First-principles data

At the r2SCAN level, Al2PrZn2 (space group I4/mmm) shows an electron-phonon resistivity at 300 K of 13 μΩ·cm.
At the LDA level, SiW (space group P4/nmm) shows a lowest zone-center optical phonon frequency (negative if imaginary) of 172.3 cm^-1.
At the r2SCAN+rVV10 level, RbFeSe2 (space group C2/c) shows a Se-site Vzz of -10.8 ×10²¹ V/m² and an asymmetry parameter η of the Se EFG tensor of 0.37.
According to r2SCAN+rVV10, Hf2O3Ti (space group P-62m) has a shear elastic modulus of 144 GPa and an elastic modulus of 359 GPa.
At the r2SCAN+rVV10 level, Zr3TaC2 (space group P-3m1) shows a density of states within about 0.4 eV of the Fermi energy of 0.693 states/eV per atom.
According to r2SCAN, zinc-blende GaN (space group F-43m) (shear strain of +4.5% between the [110] and [001] directions) has a calculated min. direct gap of 1.982 eV. Measurements on unstrained GaN (zincblende, F-43m) find a band gap of 3.3 eV (0 K).
At the r2SCAN level, Co7Pd (space group Fm-3m) shows a bulk modulus B of 202 GPa.
According to r2SCAN+D4, Al2CdSeTe3 (space group P1) (remark: doubtful: it includes the strain energy of another functional's geometry) has a ΔHf of -0.7 eV per atom.
According to r2SCAN+rVV10, amorphous Ge44Sb14Se29Te13 (remark: a learned potential made the glass; its conductivities tend to be high) has a minimum thermal conductivity at 300 K (Cahill-Pohl model) of 0.35 W/m·K, a high-T Cahill-Watson-Pohl minimum thermal conductivity of 0.36 W/m·K, a longitudinal sound velocity of 2.80 km s⁻¹ and a transverse elastic wave velocity of 1.56 km s⁻¹.
According to r2SCAN+rVV10 and r2SCAN, Cd2Se3TeZn2 (space group C2) (remark: signs depend on the cell's orientation) has a d14 of -2.2 pC/N, a d16 of 3.7 pC/N, a d21 of 1.9 pC/N, a d22 of 0.3 pC/N, a d23 of -1.9 pC/N and a d25 of -2.4 pC/N.
At the PET-MAD-S 1.6 (machine-learned potential) level, C2Ge2SnTa5 (space group R3m) shows a lowest zone-center optical phonon frequency (negative if imaginary) of -38.97 cm^-1.
At the r2SCAN level, MnNb3Ru4 (space group Pmmm) shows a bulk resistivity times mean free path along the axis where the product is largest of 63.9 ×10⁻¹⁶ Ω m² and a transport spin polarization of 4 %.
According to HSE06, Co4NbV3 (space group I4/mmm) has a calculated bandgap of 0.0 eV.
According to GAM, As3B2In2P (space group Cm) has a volume of 20 Å3/atom.
At the r2SCAN level, AgGeMg2 (space group P4/mmm) shows a volume of 18 Å3/atom.
At the rVV10 level, Mo3Nb2Se10 (space group Cm) ((001) in-plane biaxial strain of -3.6%) shows a volume of 21 Å3/atom.
At the r2SCAN+rVV10 with HSE06 band edges level, a N dopant on a S site in SSeW (space group P-6m2) (Δμ at the growth limit of lowest defect ΔHf) (remark: further charges may be stable) shows a formation energy in the -1 charge state with the Fermi level at the valence band maximum of 1.74 eV.
At the HSE06 level, Br6K2Ru (space group C2/m) (remark: doubtful) shows a calculated largest energy gap near the Fermi level of 1.441 eV.
At the r2SCAN level, HfN4Zr4 (space group I4/m) shows a ΔHf of -1.7 eV per atom.
At the r2SCAN level, CuMn3Pd4 (space group Fmmm) shows a Pd-site Vzz of 5.05 ×10²¹ V/m², an asymmetry parameter η of the Pd EFG tensor of 0.06, a magnitude of the Pd quadrupole coupling constant of 80.7 MHz, a highest pure quadrupole resonance frequency of palladium of 24.2 MHz, a Cu-site Vzz of -1.72 ×10²¹ V/m² and an asymmetry parameter η of the Cu EFG tensor of 0.14.
According to r2SCAN, AgAuMg (space group Imm2) has a mean atoms-in-molecules (AIM) basin volume for Mg of 5.8 Å³, a mean atoms-in-molecules (AIM) basin volume for Ag of 21.3 Å³ and a mean atoms-in-molecules (AIM) basin volume for Au of 25.6 Å³.
According to PBEsol+DMFT, N3TiVZr (space group P3m1) ((11-20) in-plane biaxial strain of -1.5%) has a largest lasting magnetic moment of any d shell in the paramagnetic regime of 1.368 μB, a maximum equal-time d-shell moment of 2.150 μB and a QP mass enhancement of 2.676.
At the r2SCAN level, the (010) surface plane of CoPd5Si3 (space group Amm2) shows a surface formation energy of 1.5 J/m².
At the r2SCAN+rVV10 level, Ba2N (space group P-3m1) shows a density of states at the Fermi level of 0.60 per eV per atom.